Simulation summary

When Zn$_3$Au$_4$Ti (P4/mmm, No. 123) is calculated with r²SCAN, the ΔE$_{hull}$ is 40 meV atom⁻¹, the atomization energy per atom is 3.12 eV atom⁻¹, the N(E$_F$) is 0.49 per eV per atom, the bare linear specific-heat coefficient γ$_b$ is 9.36 mJ/(mol K²), the ρ is 13.39 g cm⁻³ and the energy of formation including the spin-orbit interaction is -0.292 eV atom⁻¹.

When Cu$_2$ZrGe$_2$ (I4/mmm, No. 139) is calculated with r²SCAN, the ΔE$_{hull}$ is 86 meV atom⁻¹, the atomization energy per atom is 4.57 eV atom⁻¹, the N(E$_F$) is 0.31 per eV per atom, the bare linear specific-heat coefficient γ$_b$ is 3.70 mJ/(mol K²) and the ρ is 7.84 g cm⁻³.

We ran r²SCAN on Y$_4$GeAs$_2$S (P2/m, No. 10) and found that its ΔE$_{hull}$ is 14 meV atom⁻¹, its atomization energy per atom is 5.39 eV atom⁻¹, its N(E$_F$) is 0.12 per eV per atom, its bare linear specific-heat coefficient γ$_b$ is 2.16 mJ/(mol K²) and its ρ is 5.25 g cm⁻³.

When Co$_{11}$TiY (Imm2, No. 44) is calculated with r²SCAN, the ΔE$_{hull}$ is 12 meV atom⁻¹, the atomization energy per atom is 4.78 eV atom⁻¹, the N(E$_F$) is 0.74 per eV per atom, the bare linear specific-heat coefficient γ$_b$ is 22.6 mJ/(mol K²) and the ρ is 8.07 g cm⁻³.

We ran r²SCAN on GaZnCu$_4$TiSc (P4/mmm, No. 123) and found that its ΔE$_{hull}$ is 14 meV atom⁻¹, its atomization energy per atom is 3.87 eV atom⁻¹, its N(E$_F$) is 0.40 per eV per atom, its bare linear specific-heat coefficient γ$_b$ is 7.52 mJ/(mol K²) and its ρ is 7.28 g cm⁻³.

We ran r²SCAN on MoV$_2$ (Fmmm, No. 69) and found that its ΔE$_{hull}$ is 34 meV atom⁻¹, its atomization energy per atom is 5.06 eV atom⁻¹, its N(E$_F$) is 1.04 per eV per atom, its bare linear specific-heat coefficient γ$_b$ is 7.32 mJ/(mol K²) and its ρ is 7.81 g cm⁻³.

When IrNi$_8$ (I4/mmm, No. 139) is calculated with r²SCAN, the ΔE$_{hull}$ is 10 meV atom⁻¹, the atomization energy per atom is 4.92 eV atom⁻¹, the N(E$_F$) is 1.01 per eV per atom, the bare linear specific-heat coefficient γ$_b$ is 21.51 mJ/(mol K²), the ρ is 11.06 g cm⁻³ and the energy of formation including the spin-orbit interaction is 0.003 eV atom⁻¹.

We ran r2SCAN+rVV10 on TiAs$_2$Te$_6$ (C2/m, No. 12) and found that its ΔE$_{hull}$ is 71 meV atom⁻¹, its atomization energy per atom is 3.11 eV atom⁻¹, its N(E$_F$) is 0.45 per eV per atom, its bare linear specific-heat coefficient γ$_b$ is 9.63 mJ/(mol K²), its ρ is 6.33 g cm⁻³ and its energy of formation including the spin-orbit interaction is -0.212 eV atom⁻¹.